Calculated properties

| compound | symmetry | functional | minimum optical phonon frequency ω_min at the Γ point (imaginary modes negative) [1/cm] |
|---|---|---|---|
| Ca4 Mg3 | R-3 | DFT (PBEsol) | 61.62 |